Computed values

DFT-r2SCAN predicts that BaCa₆V₄O₁₇ in R3̄m has an E_f of -3.1 eV/atom.

DFT-r2SCAN predicts that LiPa₈S₁₇ in C2/m has an E_f of -1.9 eV/atom.

AM05 gives Cs₂AgTlF₆ in Fm3̄m (remark: doubtful: it includes the strain energy of another functional's geometry) an E_f of -2.0 eV/atom.

r²SCAN+rVV10 gives C21H14BrClN2 in P-1 an E_f of 0.0 eV/atom.

PET-OMat-S (machine-learned potential) predicts that MgCN₂ (magnesium carbodiimide) in R3̄m has an E_f of -0.7 eV/atom. Experimentally, it has a formation enthalpy of -60.3 kcal/mol (298 K).

DFT-r2SCAN predicts that FrRhH4 in C2/c has an E_f of -0.2 eV/atom.

r²SCAN+SOC gives BaMgAsBr in P4/nmm an E_f of -1.6 eV/atom.

DFT-r2SCAN predicts that CaAgSn in P6̄m2 has an E_f of -0.6 eV/atom.

DFT-PBEsol gives Mg₃HgS₂SeTe in Cm an E_f of -0.9 eV/atom.

r²SCAN+U gives Ra₂PuSnO₆ in Fm3̄m an E_f of -2.9 eV/atom.

rMS-RPBEl predicts that TiPt2Al5 in P2/m has an E_f of -0.6 eV/atom.

SevenNet-l3i5 (machine-learned potential) gives CuCoAl in P6̄2m an E_f of -0.1 eV/atom.

DFT-r2SCAN gives Fe₄Co₇Pt₃ in P4mm (remark: doubtful: it includes the strain energy of another functional's geometry) an E_f of -0.2 eV/atom.

DFT-r2SCAN predicts that Rh₂WIn in P4/mmm has an E_f of -0.3 eV/atom.

DFT-r2SCAN gives Nb₆NiGa in Pm3̄ an E_f of -0.1 eV/atom.

PET-MAD-S 1.6 (machine-learned potential) gives Ti₂SnN in P6₃/mmc an E_f of -1.2 eV/atom.

DFT-r2SCAN predicts that Li2BeH4 in P21/c has an E_f of -0.4 eV/atom.

SevenNet-0 (machine-learned potential) gives BaNi in P6₃/mmc an E_f of 0.0 eV/atom.

DFT-PBEsol gives RhCuSi in Pnma an E_f of -0.5 eV/atom.

r²SCAN+U predicts that Ru₂WO₆ in P2₁/c has an E_f of -1.5 eV/atom.

DFT-r2SCAN gives SrCaMgAsBi in Cmc2₁ an E_f of -1.1 eV/atom.

DFT-r2SCAN gives Na2BaCuV2O8 in C2/c an E_f of -2.4 eV/atom.

PET-OMat-S+D3(BJ) (machine-learned potential) gives MgGa2SiAs4 in I-42m an E_f of -0.3 eV/atom.

DFT-HSE06 gives Co3CuNi4 in P2/m (remark: doubtful: it includes the strain energy of another functional's geometry) an E_f of 0.0 eV/atom.

DFT-r2SCAN predicts that Li₃VO₄ (trilithium vanadate) in Pmn2₁ has an E_f of -2.6 eV/atom.

rVV10 gives VFe₄ in I4/mmm (remark: doubtful: it includes the strain energy of another functional's geometry) an E_f of -0.1 eV/atom.

DFT (LDA) predicts that AgCo₅Al₆ in Cmmm (remark: doubtful: it includes the strain energy of another functional's geometry) has an E_f of -0.5 eV/atom.

DFT-r2SCAN predicts that HfSH2 in R3m has an E_f of -1.0 eV/atom.

DFT-r2SCAN predicts that Mn₅Ga in Cmmm has an E_f of -0.1 eV/atom.

DFT-r2SCAN gives gamma-Ag2WO4 in Fd-3m an E_f of -1.4 eV/atom. Experiment gives Ag2WO4 (phase not stated) a formation enthalpy of -221.2 kcal/mol (298 K).

DFT-HSE06 predicts that Ag2SnTe3 in Cc has an E_f of -0.2 eV/atom.

DFT-r2SCAN predicts that Sr₃MgNb₂O₉ (strontium magnesium niobate) in P3̄m1 has an E_f of -3.2 eV/atom.